We ran PET-OMat-S (machine-learned potential) on InAl2B2As5 in R3m (+2.25% shear strain between [11-20] and [0001]) and found that its energy relative to the unstrained cell is 1.070 meV/atom and its shear stress is 0.766 GPa. We ran PET-OMat-S (machine-learned potential) on w-BN in P63mc (+1% biaxial strain in the (11-20) plane) and found that its energy relative to the unstrained cell is 3.643 meV/atom and its mean in-plane stress, positive in tension is 9.444 GPa. When 3R-MoS2 (+3.6% shear, axes [1-100] and [0001]) is calculated with r2SCAN+D3(BJ), the energy relative to the unstrained cell is 1.411 meV/atom and the shear stress is 0.741 GPa. We ran PET-OMAD-S (machine-learned potential) on CdHg2S2Se in R3m (-1.5% biaxial strain in the (0001) plane) and found that its energy relative to the unstrained cell is 3.223 meV/atom and its mean in-plane stress, positive in tension is -1.317 GPa. We ran DFT (r2SCAN) on Bi5SbWO12 in P1 ((010) plane strained biaxially by +4.5%) and found that its energy relative to the unstrained cell is 17.56 meV/atom and its mean in-plane stress, positive in tension is 3.395 GPa. We ran DFT (PBEsol) on SrLaPSe in R3m ((0001) plane strained biaxially by +0.8%) and found that its energy relative to the unstrained cell is 1.157 meV/atom and its mean in-plane stress, positive in tension is 0.810 GPa. We ran PET-MAD-S 1.6 (machine-learned potential) on LiNbO3-type MgTiO3 in R3c ((0001) plane strained biaxially by +2%) and found that its energy relative to the unstrained cell is 9.382 meV/atom and its mean in-plane stress, positive in tension is 7.142 GPa. We ran DFT (PBEsol) on MgCu2GeTe4 in I-42m (+4.5% biaxial strain in the (001) plane) and found that its energy relative to the unstrained cell is 18.51 meV/atom and its mean in-plane stress, positive in tension is 2.279 GPa. We ran PET-OMAD-S+D3(BJ) (machine-learned potential) on In6WO12 in R-3 (-3% biaxial strain in the (0001) plane) and found that its energy relative to the unstrained cell is 19.51 meV/atom and its mean in-plane stress, positive in tension is -8.961 GPa. We ran DFT (PBEsol) on BaMg2P2O8 in P-3 ((0001) plane strained biaxially by -2%) and found that its energy relative to the unstrained cell is 4.592 meV/atom and its mean in-plane stress, positive in tension is -2.205 GPa. When HgTl2PbCl4 in C2/m ((100) plane strained biaxially by -1%) is calculated with SevenNet-l3i5 (machine-learned potential) (remark: doubtful: it relaxed to a cell whose proportions differ from the given one's by over 8%), the energy relative to the unstrained cell is 0.275 meV/atom and the mean in-plane stress, positive in tension is -0.129 GPa. When Lu4Ir2AgAuC2 in I4/mmm (+3.38% shear strain between [100] and [001]) is calculated with MACE-MPA-0 (machine-learned potential), the energy relative to the unstrained cell is 2.373 meV/atom and the shear stress is 1.250 GPa.